AlTe in P-3m1, no. 164
functional: r²SCAN+rVV10
net magnetic moment per f.u.: 0.00 μB

CoCu4Al2 in R-3m, no. 166
functional: AM05
remark: another spin order may be lower
total spin moment: 0.62 μB/formula unit

Gd4N2Se2S in C2/m, no. 12
functional: r²SCAN
net magnetic moment per f.u.: 0.00 μB

Eu2SrWO6 in I4/m, no. 87
functional: PBE+U
remark: another spin order may be lower
magnetic moment per formula unit: 14.0 μB

Sr3ScNiO6 in R-3c, no. 167
functional: r²SCAN
total magnetic moment: 1.00 μB/formula unit

LiAgPbTe2 in P3m1, no. 156
functional: r²SCAN
net moment per formula unit: 0.00 μB

Rb7CuPu8Cl48 in P3, no. 143
functional: r²SCAN+U
remark: the magnetic order is undecided
net magnetic moment: 0.00 μB per formula unit

η′-Cu6Sn5
functional: r²SCAN
magnetic moment: 0.00 μB per formula unit

BaBr2 in Amm2, no. 38
functional: r²SCAN+rVV10
total magnetic moment per formula unit: 0.00 μB

chalcopyrite MgGeAs2
functional: optB86b-vdW
net moment per formula unit: 0.00 μB

FeNiGa6 in Pmn21, no. 31
functional: r²SCAN+rVV10
net moment: 0.00 μB/formula unit

Fe6N in P-31m, no. 162
functional: OFR2
remark: another spin order may be lower
net magnetic moment: 12.85 μB/formula unit